Within self-consistent phonons (a learned potential corrected by r2SCAN, on DFT's structure as the potential relaxed it when warm), PbHgF4 (R-3m) (temperature: 300) is found to have a vibrational free energy F_vib at T = 300 K (SCPH, r²SCAN-corrected ML potential) of -27.6 meV per atom, a S_vib (300 K, SCPH, r2SCAN-corrected MLIP) of 208.8 J/(mol K) and a minimum T with no imaginary phonon modes (SCPH + r²SCAN-corrected MLIP) of 0.0 K.